Calculations on monoclinic Zn2Ag2SiO5 (C2, No. 5) with r2SCAN yield a cell volume (Z = 2) of 250.2 Å³.

Calculations on C5H6IN3O2 (P212121) with rVV10 yield a conventional cell volume of 815.7 Å³, a number of atoms in the cell of 68 and a volume per atom of 12.00 Å³.

With PBE, we obtain for trigonal AlWN2 (P3m1, No. 156) a cell volume V (Z = 4) of 156.2 Å³.

Calculations on monoclinic ZrHf5N6 (C2/m, No. 12) with r2SCAN yield a volume of the unit cell of 278.0 Å³, a number of atoms in the cell of 24 and a volume per atom of 11.58 Å³.

Calculations on B2 NiGa (Pm-3m) with PBEsol yield a conventional cell volume (Z = 1) of 23.72 Å³ and a volume per atom of 11.86 Å³.

Calculations on monoclinic iron tetrafluoride (P21/c, No. 14) with r2SCAN yield a unit cell volume of 124.8 Å³, a number of atoms in the cell of 10 and a volume per atom of 12.48 Å³.

Calculations on double perovskite barium magnesium tungstate with PBE yield a unit cell volume (Z = 4) of 549.7 Å³.

With PET-MAD-S 1.6 (machine-learned potential), we obtain for trigonal Mg4Sb2O9 (P-3c1, No. 165) a volume of the unit cell (Z = 2) of 324.0 Å³ and a volume per atom of 10.80 Å³.